[r2SCAN+rVV10] P213 CoSi(100) on Pbcn CaB2O4(101) (remark: this method failed a lab check: work of separation): interfacial work of separation = 0.944 J m-2
[r2SCAN+rVV10] tetragonal BaHfN2 (001)/cubic BaSnO3 (100) junction: interfacial work of separation = 3.44 J m-2, minimum atom–atom distance between film and substrate = 2.15 Å, interfacial dipole = -2.73 eV